First-principles data

crystal	space group	functional	result
Tl2CuF4	I4/mmm, tetragonal	r2SCAN+U	energy above hull 7 meV/atom; density 7.69 g/cm³; formation energy with spin-orbit coupling -1.872 eV/atom
SrRhIrO6	P312, trigonal	r2SCAN	energy above hull 26 meV/atom; cohesive energy 4.88 eV/atom; density 6.35 g/cm³; formation energy with spin-orbit coupling -1.401 eV/atom
Ruddlesden–Popper Li2SrNb2O7	Cmcm, orthorhombic	r2SCAN	energy above hull 6 meV/atom; cohesive energy 6.06 eV/atom; density 4.71 g/cm³
CdPuF6	R-3m	r2SCAN+U	energy above hull 83 meV/atom; density 4.66 g/cm³